DFT results

crystal & symmetry & functional & result \\
\hline
tetragonal ScNi$_2$Rh intermetallic & P4/mmm, no. 123 & r2SCAN & interband part of Im ε(ω) at a photon energy of 0.5 eV 22; interband part of Im ε(ω) at a photon energy of 0.75 eV 34; interband part of Im ε(ω) at a photon energy of 1 eV 42; interband part of Im ε(ω) at a photon energy of 1.25 eV 33; interband part of Im ε(ω) at a photon energy of 1.5 eV 22; interband part of Im ε(ω) at a photon energy of 2 eV 25 \\
monoclinic Rh$_4$Ir$_3$Zn intermetallic & C2/m, no. 12 & r2SCAN & interband part of Im ε(ω) at a photon energy of 0.5 eV 155; interband part of Im ε(ω) at a photon energy of 0.75 eV 138; interband part of Im ε(ω) at a photon energy of 1 eV 116; interband part of Im ε(ω) at a photon energy of 1.25 eV 100; interband part of Im ε(ω) at a photon energy of 1.5 eV 74; interband part of Im ε(ω) at a photon energy of 2 eV 42 \\
monoclinic BaCu$_3$Zn$_9$ intermetallic & C2/m, no. 12 & r2SCAN & interband part of Im ε(ω) at a photon energy of 0.5 eV 126; interband part of Im ε(ω) at a photon energy of 0.75 eV 80; interband part of Im ε(ω) at a photon energy of 1 eV 47; interband part of Im ε(ω) at a photon energy of 1.25 eV 35; interband part of Im ε(ω) at a photon energy of 1.5 eV 28; interband part of Im ε(ω) at a photon energy of 2 eV 21 \\
orthorhombic hafnium niobium carbide (Hf$_2$NbC$_3$) & Pnma, no. 62 & r2SCAN & interband part of Im ε(ω) at a photon energy of 3 eV 12; interband part of Im ε(ω) at a photon energy of 5 eV 10 \\